{"compound": "Zn₂Hg₂STe₃", "space_group": "No. 6", "method": "optB86b-vdW", "volume of the unit cell [Å³]": 237.5, "number of formula units Z": 1}
{"compound": "TiSiC₂", "space_group": "No. 156", "method": "PBEsol", "conventional cell volume [Å³]": 45.95, "number of formula units Z": 1}
{"compound": "ZnRa₂P₂", "space_group": "No. 72", "method": "r2SCAN+rVV10", "conventional cell volume [Å³]": 604.6, "number of atoms in the cell": 20, "volume per atom [Å³]": 30.23}
{"compound": "Ti2In2N", "space_group": "R-3m", "method": "PET-OMat-S (machine-learned potential)", "unit cell volume (hexagonal axes, Z = 3) [Å³]": 252.6}
{"compound": "antiferrodistortive STO", "method": "SevenNet-l3i5+D3(BJ) (machine-learned potential)", "volume of the unit cell (Z = 4) [Å³]": 239.9}
{"compound": "Zr₂InCsO₆", "space_group": "No. 162", "method": "r2SCAN+rVV10", "unit cell volume (Z = 1) [Å³]": 194.2}
{"compound": "Sn₂InCu₆Rh₃", "space_group": "No. 12", "method": "r2SCAN+D3(BJ)-ATM", "unit cell volume [Å³]": 338.1, "number of atoms in the cell": 24}
{"compound": "ZnTi₄SiC₂", "space_group": "No. 187", "method": "PBEsol", "cell volume V [Å³]": 103.9, "number of atoms in the cell": 8}
{"compound": "simple cubic arsenic", "method": "RPBE", "unit-cell volume [Å³]": 21.39, "number of atoms in the cell": 1, "volume per atom [Å³]": 21.39}
{"compound": "TaGeSi", "space_group": "No. 107", "method": "PET-OMAD-S (machine-learned potential)", "unit cell volume [Å³]": 90.91, "number of atoms in the cell": 6, "volume per atom [Å³]": 15.15}
{"compound": "Rh₂Mn", "space_group": "No. 12", "method": "WC", "remark": "not the ground state", "volume of the conventional unit cell (12 atoms) [Å³]": 159.9}
{"compound": "NaRbCsAs", "space_group": "No. 186", "method": "PBEsol", "volume of the unit cell (Z = 2) [Å³]": 296.1}
{"compound": "Rh₂ScSi₂", "space_group": "No. 139", "method": "PBEsol", "cell volume (Z = 2) [Å³]": 151.9}
{"compound": "CoCu₂O₄", "space_group": "No. 2", "method": "r2SCANh", "unit-cell volume [Å³]": 72.17, "number of formula units Z": 1}
{"compound": "Co₃Mn₂Cr", "space_group": "No. 65", "method": "r2SCAN", "volume of the unit cell (Z = 4) [Å³]": 276.2}
{"compound": "CdAlGaSe2Te2", "space_group": "C2", "method": "r2SCAN", "unit cell volume (14 atoms) [Å³]": 413.9, "volume per atom [Å³]": 29.56}
{"compound": "Ti₂HfPb₃O₉", "space_group": "No. 65", "method": "MACE-MPA-0 (machine-learned potential)", "unit cell volume (30 atoms) [Å³]": 397.3}
{"compound": "cubic aluminium fluoride", "method": "r2SCAN", "cell volume V (Z = 1) [Å³]": 46.48}
{"compound": "zinc-blende aluminum arsenide", "space_group": "No. 216", "method": "GFN1-xTB (tight binding)", "unit-cell volume [Å³]": 173.6, "number of atoms in the cell": 8}
{"compound": "BiBa₂H", "space_group": "No. 166", "method": "r2SCAN", "unit cell volume (hexagonal axes, Z = 3) [Å³]": 422.2}
{"compound": "tetragonal BaNi2As2", "space_group": "I4/mmm", "method": "PET-OMat-S (machine-learned potential)", "unit cell volume [Å³]": 203.2, "number of atoms in the cell": 10}
{"compound": "BiMnLaO", "space_group": "No. 129", "method": "HSE06", "unit cell volume [Å³]": 182.4, "number of formula units Z": 2, "volume per atom [Å³]": 22.80}
{"compound": "scheelite hafnium germanate", "method": "MS2", "cell volume V (24 atoms) [Å³]": 246.2}
{"compound": "Ca₂Na", "space_group": "No. 164", "method": "r2SCAN", "unit cell volume (Z = 1) [Å³]": 127.4, "volume per atom [Å³]": 42.45}
{"compound": "PbPtO2", "space_group": "Imma", "method": "r2SCAN", "unit-cell volume [Å³]": 246.7, "number of atoms in the cell": 16}
{"compound": "NiAgYB₂C", "space_group": "No. 119", "method": "PBEsol", "volume of the conventional unit cell [Å³]": 143.4, "number of atoms in the cell": 12, "volume per atom [Å³]": 11.95}
{"compound": "WZr₂Hf₃Si₆C₁₂", "space_group": "No. 157", "method": "PBEsol", "unit cell volume [Å³]": 306.5, "number of atoms in the cell": 24}
{"compound": "Ni3Ag4", "space_group": "I4/mmm", "method": "PBEsol", "cell volume [Å³]": 194.9, "number of atoms in the cell": 14}
{"compound": "TiV2AlC2", "space_group": "P63/mmc", "method": "r2SCAN", "unit cell volume (12 atoms) [Å³]": 135.9}
{"compound": "Fe₃Nd₃GdSi₈", "space_group": "No. 25", "method": "PBE+U", "unit cell volume (15 atoms) [Å³]": 271.8, "volume per atom [Å³]": 18.12}
{"compound": "Cs2FeO(PO4)", "space_group": "Ama2", "method": "r2SCAN+U", "cell volume V [Å³]": 735.1, "number of formula units Z": 4}
{"compound": "MgBiF₆", "space_group": "No. 225", "method": "r2SCAN", "cell volume (Z = 4) [Å³]": 553.9}